Calculated properties

1. ML BiOCl supported on TaN (100): r2SCAN+rVV10 (remark: the sheet didn't stay whole) contact work function 3.054 eV